Computed values

* Sc$_{2}$Ni$_{2}$SnTe (#122): r2SCAN+rVV10 volume of the conventional unit cell 447.6 Å³, number of atoms in the cell 24
* Rb$_{3}$Pr$_{2}$YSe$_{6}$ (#12): r2SCAN+rVV10 volume of the conventional unit cell 765.4 Å³, number of atoms in the cell 24
* Li4CuH5 (R-3m): DFT (r2SCAN) volume of the conventional unit cell (hexagonal axes, Z = 3) 231.9 Å³
* Pb4HgBr8 (C2/m): r2SCAN+rVV10 volume of the conventional unit cell 950.8 Å³, number of atoms in the cell 26, volume per atom 36.57 Å³
* SrCaCo$_{4}$B$_{4}$ (#22): DFT (r2SCAN) volume of the conventional unit cell 494.4 Å³, number of atoms in the cell 40
* MoTeSe (P-3m1): r2SCAN+rVV10 volume of the conventional unit cell 138.5 Å³, number of atoms in the cell 6
* Co$_{4}$PdAl$_{5}$ (#123): SevenNet-l3i5 (machine-learned potential) volume of the conventional unit cell (10 atoms) 122.3 Å³
* In$_{3}$Al$_{2}$AsSb$_{4}$ (#44): DFT (PBEsol) volume of the conventional unit cell 618.2 Å³, number of formula units Z 2, volume per atom 30.91 Å³
* Sr$_{4}$Al$_{5}$Si (#38): SevenNet-0 (machine-learned potential) volume of the conventional unit cell (20 atoms) 590.2 Å³, volume per atom 29.51 Å³
* KC$_{2}$N$_{2}$Br (#12): DFT (PBEsol) volume of the conventional unit cell (12 atoms) 292.8 Å³, volume per atom 24.40 Å³
* HfMoRu (#10): DFT (r2SCAN) volume of the conventional unit cell 197.4 Å³, number of atoms in the cell 12, volume per atom 16.45 Å³
* In$_{3}$Al$_{2}$PSb$_{4}$ (#160): hybrid DFT (HSE06) volume of the conventional unit cell (hexagonal axes) 921.6 Å³, number of formula units Z 3, volume per atom 30.72 Å³
* gamma′-TiCo$_{3}$: SOGGA volume of the conventional unit cell 44.19 Å³, number of formula units Z 1
* LaF3 (Pnma): DFT (r2SCAN) volume of the conventional unit cell 228.8 Å³, number of atoms in the cell 16, volume per atom 14.30 Å³
* ScFe$_{4}$Ga$_{8}$ (#139): DFT (r2SCAN) volume of the conventional unit cell 374.7 Å³, number of atoms in the cell 26
* Ni$_{4}$MnO$_{5}$ (#166): r2SCAN+U volume of the conventional unit cell (hexagonal axes) 284.1 Å³, number of atoms in the cell 30
* Mo4Se5Te3 (P3m1): optB86b-vdW volume of the conventional unit cell 266.4 Å³, number of formula units Z 1
* mixed-valence perovskite CsAuCl$_{3}$: AM05 volume of the conventional unit cell (Z = 4) 629.8 Å³, volume per atom 31.49 Å³
* Ga$_{2}$TeSe (#160): r2SCAN+rVV10 volume of the conventional unit cell (hexagonal axes) 327.8 Å³, number of formula units Z 3
* Sc$_{2}$TeSeCl$_{2}$ (#15): rev-vdW-DF2 volume of the conventional unit cell 635.9 Å³, number of atoms in the cell 24, volume per atom 26.50 Å³
* rock salt tin(II) telluride (#225): optB86b-vdW volume of the conventional unit cell (8 atoms) 257.0 Å³, volume per atom 32.12 Å³
* Tl2AgInCl6 (P-3m1, no. 164): DFT (PBE) volume of the conventional unit cell (10 atoms) 313.6 Å³
* MnNi14Cu (P4/mmm): DFT (r2SCAN) volume of the conventional unit cell 171.7 Å³, number of formula units Z 1, volume per atom 10.73 Å³
* Pb$_{2}$MgS$_{2}$Se (#156): revPBE volume of the conventional unit cell 152.7 Å³, number of formula units Z 1
* TaNb$_{2}$HfC$_{4}$ (#156): hybrid DFT (HSE06) volume of the conventional unit cell (Z = 1) 108.3 Å³
* TaAs (I41md): DFT (r2SCAN) volume of the conventional unit cell 138.7 Å³, number of formula units Z 4
* TiRhAu (Cmcm): DFT (r2SCAN) volume of the conventional unit cell (12 atoms) 188.8 Å³
* niobium indium carbide MAX phase: DFT (r2SCAN) volume of the conventional unit cell 126.5 Å³, number of atoms in the cell 8
* cubic SrZrO3 (Pm-3m): DFT (PBE) volume of the conventional unit cell 72.25 Å³, number of atoms in the cell 5
* CaScSb (#129): DFT (r2SCAN) volume of the conventional unit cell 163.1 Å³, number of atoms in the cell 6
* Sr$_{2}$YAgSe$_{4}$ (#10): r2SCAN+rVV10 volume of the conventional unit cell 215.2 Å³, number of atoms in the cell 8, volume per atom 26.90 Å³
* LaCoC (#123): DFT (r2SCAN) volume of the conventional unit cell (Z = 1) 53.61 Å³